First-principles data

orthorhombic SrZnOS (Cmc21, No. 36) | r²SCAN | per-atom electron population of the occupied Zn(3d) states 9.9 | mean energy of the filled zinc 3d states measured from the valence band edge -5.15 eV | per-atom electron population of the occupied O(2p) states 5.4 | mean energy of the filled oxygen 2p states measured from the valence band edge -1.90 eV | per-atom electron population of the occupied S(3p) states 5.3 | mean energy of the filled sulfur 3p states measured from the valence band edge -1.54 eV
NaCu4F8 (C2/m) | r2SCAN+U | per-atom electron population of the occupied Cu(3d) states 9.4 | EF-referenced center of mass of the occupied Cu 3d partial DOS -4.31 eV | per-atom electron population of the occupied F(2p) states 5.7 | EF-referenced center of mass of the occupied F 2p partial DOS -5.86 eV
orthorhombic CuPdPt2O6 (Cmmm, No. 65) | r2SCAN+U | per-atom electron population of the occupied O(2p) states 4.9 | mean energy of the filled oxygen 2p states measured from the valence band edge -5.05 eV
VNi7Sb2As2 (I4/mmm) | r²SCAN | per-atom electron population of the occupied V(3d) states 3.9 | EF-referenced center of mass of the occupied V 3d partial DOS -2.88 eV | per-atom electron population of the occupied Ni(3d) states 8.8 | EF-referenced center of mass of the occupied Ni 3d partial DOS -2.53 eV | per-atom electron population of the occupied Sb(5s) states 1.8 | EF-referenced center of mass of the occupied Sb 5s partial DOS -9.65 eV
Y3Ir2PdIn3 (P-62m) | r²SCAN | per-atom electron population of the occupied In(5s) states 1.1 | EF-referenced center of mass of the occupied In 5s partial DOS -6.05 eV | per-atom electron population of the occupied In(5p) states 2.2 | EF-referenced center of mass of the occupied In 5p partial DOS -2.75 eV
Ta4CuGaC2 (P-6m2) | r²SCAN | per-atom electron population of the occupied Ta(5d) states 3.9 | EF-referenced center of mass of the occupied Ta 5d partial DOS -3.58 eV | per-atom electron population of the occupied Cu(3d) states 9.6 | EF-referenced center of mass of the occupied Cu 3d partial DOS -3.31 eV | per-atom electron population of the occupied Ga(4s) states 1.1 | EF-referenced center of mass of the occupied Ga 4s partial DOS -7.02 eV
monoclinic Na5HfAs3 (P21/c, No. 14) | r²SCAN | per-atom electron population of the occupied Hf(5d) states 2.8 | per-atom electron population of the occupied As(4s) states 1.7 | mean energy of the filled arsenic 4s states measured from the valence band edge -9.52 eV | per-atom electron population of the occupied As(4p) states 4.4 | mean energy of the filled arsenic 4p states measured from the valence band edge -1.39 eV
orthorhombic NaAgMgF4 (Imma, No. 74) | r²SCAN | per-atom electron population of the occupied Ag(4d) states 9.9 | mean energy of the filled silver 4d states measured from the valence band edge -0.70 eV | per-atom electron population of the occupied F(2p) states 5.8 | mean energy of the filled fluorine 2p states measured from the valence band edge -3.47 eV